CdZnTeSe [R3m] was studied in r²SCAN+rVV10, where its net moment equals 0.00 μB/formula unit. CaZr4O9 [C2/m] was studied in r2SCAN meta-GGA, where its net moment equals 0.00 μB/formula unit. Within HSE06 hybrid DFT, NiC2N2SeS [Cm] (remark: another spin order may be lower) is found to have a net moment of 2.00 μB/formula unit. Within r2SCAN meta-GGA, Ta3MoCo2B4 [Pmm2] is found to have a net moment of 0.00 μB/formula unit. Within r²SCAN+rVV10, MgF2 [I4/m] is found to have a net moment of 0.00 μB/formula unit. Within r2SCAN meta-GGA, Fe6Pd [Pmmm] is found to have a net moment of 17.18 μB/formula unit. PtInAl [P4/nmm] was studied in r2SCAN meta-GGA, where its net moment equals 0.00 μB/formula unit. Hf4BN3 [Pm-3m] was studied in r²SCAN+rVV10, where its net moment equals 0.00 μB/formula unit. Within r2SCAN meta-GGA, TiRh18Zn10B8 [P4/mbm] is found to have a net moment of 0.00 μB/formula unit. NbCrP [P-62m] was studied in HSE06 hybrid DFT, where its net moment equals 0.00 μB/formula unit. NiV2S4 [Fd-3m] was studied in r2SCAN meta-GGA, where its net moment equals 2.01 μB/formula unit. Within r2SCAN meta-GGA, TaPt9Sn2 [P-3m1] is found to have a net moment of 0.00 μB/formula unit. Within DFT (PBEsol), Nb2S [P4/nmm] is found to have a net moment of 0.00 μB/formula unit. Within r2SCAN meta-GGA, Cs4NiO3 [P-1] (remark: another spin order may be lower) is found to have a net moment of 2.0 μB/formula unit. Within r2SCAN meta-GGA, Cr2Mn4GeSiC2 [Amm2] is found to have a net moment of 0.00 μB/formula unit. Within r²SCAN+U, MgZn6Mn12O24 [P1] is found to have a net moment of 0.00 μB/formula unit.